Calculated properties

TaPt2Zn [P4/mmm] by DFT-r2SCAN -> reflectance (λ = 450 nm) 54 %, reflectance (λ = 550 nm) 56 %, reflectance (λ = 633 nm) 57 %, reflectance (λ = 650 nm) 58 %
ScAg4 [I4/m] by DFT-r2SCAN -> high-energy cut-off of the phonon spectrum 26 meV
Ti3MoGa [Cmcm, orthorhombic] by DFT-r2SCAN -> Re(ε) at 633 nm 0.85, Im(ε) at 633 nm 29
LuCo3CuC [P6/mmm], on the lattice of LaCo3CuC by DFT-PBEsol -> calculated bandgap 0.00 eV
LaNi2Ir [R-3m, rhombohedral] by DFT-r2SCAN -> partial DOS of La 5d states at EF per eV and La atom 0.30, partial DOS of La 4f states at EF per eV and La atom 0.025, partial DOS of Ni 3d states at EF per eV and Ni atom 0.27, partial DOS of Ir 5d states at EF per eV and Ir atom 0.29
K2ZnSnSeTe3 [Cm, monoclinic] by vdW-DF2 -> ΔHf -0.68 eV per atom
Y3WN5 [Pnma] by DFT-r2SCAN -> density 6.27 g/cm³, formation energy ΔEcp relative to the most competing phases 1 meV/atom, cohesive energy per atom 6.47 eV per atom
SbNO [I2_12_12_1, orthorhombic], -3% uniaxial strain along [001] by DFT-HSE06 -> unit-cell edge length a 5.423 Å, lattice parameter b 5.880 Å, cell length c 7.664 Å, density 4.125 g/cm³, nearest-neighbor distance averaged over all atoms 1.919 Å, shortest N nearest-neighbour distance 1.917 Å
a-C:H (53 at.% C and 47 at.% H, mass density 2.086 g cm⁻³) by r2SCAN+rVV10 (remark: a learned potential made the glass) -> elastic modulus (E) 223.401 GPa, average CN 3.671, mean bond length ⟨d⟩ 1.501 Å, formation energy per atom 0.133 eV per atom, pressure 16.450 GPa
NdCr2Si2 [I4/mmm] by DFT-r2SCAN -> Re(ε) at 633 nm 16, Im(ε) at 633 nm 22
TeSe2 [C2, monoclinic], nanosheet, 5 layers by HSE06+D3 -> cleaving energy 0.25 J/m2
MgCr2SnSe6 [R3, rhombohedral], at 600 K by DFT-r2SCAN -> median mean free path of heat carriers 33 nm, thermal-conductivity-weighted median phonon group velocity 2.4 km/s, median heat-carrier lifetime 11 ps